Simulation summary

| Formula | Method | Remark | Result |
|---|---|---|---|
| SrZrO3–Sr0.5Ca0.5Zr0.5Hf0.5O3 heterointerface, pseudomorphic on SrZrO3(001) | a dielectric-dependent hybrid with spin–orbit coupling | - | hole barrier from the first layer into the second -0.038 eV; calculated first layer's gap 5.925 eV; calculated second layer's gap 6.181 eV |
| BiYO3–Pb0.5Sr0.5ZrO3 heterointerface, pseudomorphic on Pb0.5Sr0.5ZrO3(001) | a dielectric-dependent hybrid with spin–orbit coupling | - | hole barrier from the first layer into the second 0.216 eV; calculated first layer's gap 3.597 eV; calculated second layer's gap 4.310 eV |
| Zn0.8125Mg0.1875O–ZnO heterointerface, pseudomorphic on ZnO(10−10) | HSE06 with spin–orbit coupling | this method failed a lab check: barrier for holes | hole barrier from the first layer into the second -0.141 eV |
| Pb0.5Ca0.5TiO3–KNb0.25Ta0.75O3 heterointerface, pseudomorphic on Pb0.5Ca0.5TiO3(001) | a dielectric-dependent hybrid with spin–orbit coupling | - | hole barrier from the first layer into the second 1.647 eV; calculated first layer's gap 2.221 eV; calculated second layer's gap 3.585 eV |
| In0.75Al0.25As0.3125P0.125Sb0.5625–Mg0.6875Cd0.3125Te heterointerface, pseudomorphic on MgSe0.1875Te0.8125(110) | HSE06 with spin–orbit coupling | - | hole barrier from the first layer into the second 0.934 eV; calculated first layer's gap 0.211 eV; calculated second layer's gap 2.34 eV |
| β-In0.25Al0.75GaO3–β-Ga1.75Al0.25O3 heterointerface, pseudomorphic on β-Ga1.75Al0.25O3(010) | a dielectric-dependent hybrid with spin–orbit coupling | this method failed a lab check: barrier for holes | hole barrier from the first layer into the second -0.0239 eV |
| KTaO3–LaGa0.5Al0.5O3 heterointerface, pseudomorphic on SrTiO3(001) | a dielectric-dependent hybrid with spin–orbit coupling | - | hole barrier from the first layer into the second -0.202 eV; calculated first layer's gap 3.854 eV; calculated second layer's gap 5.631 eV |
| Pb0.5Ba0.5ZrO3–Ba0.5Sr0.5Hf0.75Sn0.25O3 heterointerface, pseudomorphic on Ba0.5Sr0.5Hf0.75Sn0.25O3(001) | a dielectric-dependent hybrid with spin–orbit coupling | - | hole barrier from the first layer into the second 1.004 eV; calculated first layer's gap 4.258 eV; calculated second layer's gap 6.441 eV |